formula	space group	theory	slope of E_g(T) at T = 300 K [meV/K]	zero-point renormalization of the band gap [meV]	ΔE_g at 300 K relative to the static-lattice gap [meV]	thermal shift of the energy gap on going from 0 to 300 K [meV]	average ion-clamped dielectric constant
cubic ordered Ga₀.₈₇₅Al₀.₁₂₅P	F-43m	DFT-r2SCAN	-0.29	-65	-123	-58	9.10